Calculated properties

Formula, Symmetry, System, Functional, Result
orthorhombic BeZn2Te3, Imm2, -, HSE, theoretical E_g (direct) 2.845 eV
beta-copper monoselenide, -, -, r²SCAN, Cu-3d N(E_F) per eV per Cu atom 0.24; Se-4p N(E_F) per eV per Se atom 0.33
cubic Pr3Ni6Ga2, Im-3m, -, r²SCAN, mean Bader atomic volume of praseodymium 21.3 Å3; mean Bader atomic volume of nickel 14.4 Å3; mean Bader atomic volume of gallium 17.1 Å3
monoclinic MgNiIr2, C2/m, -, r²SCAN + SOC, spin-only saturation magnetization μ₀M_s 0.21 T
monoclinic Li3Y3Pd2PtSi3, Cc, -, GGA-PBEsol, average volume per atom 16 Å³ per atom
Cu3TaTe3Se, R3m, at 600 K, r²SCAN+rVV10, frequency ω at which the normalized cumulative κ_L reaches 50% 32 1/cm; frequency ω at which the normalized cumulative κ_L reaches 90% 57 1/cm
monoclinic Mn3Ga2Cl8, C2/m, -, r²SCAN+U+rVV10, Mn–Cl nearest-neighbor distance 2.51 angstrom; Ga–Cl nearest-neighbor distance 2.79 angstrom
TiWN, Imma, -, r²SCAN, electron-phonon coupling constant λ 0.485; electronic MFP λ_e (T = 300 K) 4.504 nm
Mn6RuIr, P4/m, -, r²SCAN, absorption cross section per unit volume of a small sphere in water from 400 to 700 nm 10 μm²/μm³; absorption cross section per unit volume of a small sphere in water from 700 to 1350 nm 4.3 μm²/μm³
In0.875Al0.125As0.8125Sb0.1875/InxGa1−xSb (x = 0.0625) (substrate: GaSb(001)), -, -, HSE06 + SOC, conduction band step from In0.875Al0.125As0.8125Sb0.1875 to In0.0625Ga0.9375Sb 0.650 eV; valence band step from In0.0625Ga0.9375Sb to In0.875Al0.125As0.8125Sb0.1875 -0.513 eV; theoretical E_g(In0.875Al0.125As0.8125Sb0.1875) 0.362 eV; theoretical E_g(In0.0625Ga0.9375Sb) 0.499 eV
monoclinic ScTe3, P21/m, -, r²SCAN+rVV10, average volume per atom 30 Å³ per atom
trigonal tungsten hexachloride, P-3m1, -, r²SCAN+rVV10 shifted to the HSE06 gap, long-wavelength refractive index 2.35; clamped-ion dielectric permittivity ε(∞) 5.52; index of refraction n for 589 nm light 2.68; optical anisotropy Δn in the long-wavelength limit 0.091; Δn at 589 nm 0.204; energy at which direct absorption first reaches 1 per micrometre 2.71 eV